Simulation summary

formula  space group  case  method  result
berlinite (AlPO4)  -  at a temperature of 600 K  r2SCAN  median phonon group velocity (heat-carrying modes) 2.7 km/s
YAlSe3  Pm  at a temperature of 300 K  r2SCAN+rVV10  median velocity of phonons carrying heat along the best-conducting direction 1.4 km/s; τ_median of heat carriers along the axis of largest κ 5.1 ps
La2SnO2S3  Pnma  at 300 K  r2SCAN  median velocity of phonons carrying heat along the best-conducting direction 2.0 km/s; τ_median of heat carriers along the axis of largest κ 6.7 ps
Sr2BiGaSe5  Cmc21  at 300 K  r2SCAN+rVV10  median group velocity v_g of the heat carriers in the most thermally resistive direction 1.3 km/s; median phonon scattering time for heat-carrying modes in the direction of poorest heat conduction 18 ps